| Crystal | Symmetry | experiment | Functional | Theoretical E_g^dir [eV] | Theoretical band-gap energy (incl. SOC) [eV] | Crystal density [g/cm3] | Energy above the lowest-energy combination of other phases [meV/atom] |
|---|---|---|---|---|---|---|---|
| Bi2Ti2O7 | #9 | Bi2Ti2O7 (pyrochlore, Fd-3m): band gap 2.8 eV (approximate) | r2SCANh | 3.82 | 3.43 | 7.30 | 19 |